Calculated properties

compound & symmetry & case & functional & remark & result & measured \\
\hline
NbWMo2 & Immm & (100) surface, 11.1 Å film & HISS & - & density of states within about 0.2 eV of the Fermi energy 0.549 states/eV per atom & - \\
Br$_{6}$InSnTm & No. 149 & - & HSE06 & 4f levels left out & computed energy gap 3.49 eV & - \\
SeZn & - & under biaxial strain of -1% in the (110) plane & r2SCAN+D3(BJ) & - & computed smallest direct gap 1.883 eV & unstrained SeZn (F-43m): band gap 2.8 eV (bulk) \\
hexagonal La$_{2}$O$_{3}$ & No. 164 & oxygen divacancy & HSE06 & - & charge-state transition level (+3/+2) referenced to the VBM 3.66 eV; charge-state transition level (+3/+2) under the CBM 1.65 eV; charge-state transition level (+2/+1) referenced to the VBM 3.92 eV; charge-state transition level (+2/+1) under the CBM 1.39 eV; charge-state transition level (+1/0) referenced to the VBM 4.49 eV; charge-state transition level (+1/0) under the CBM 0.82 eV & - \\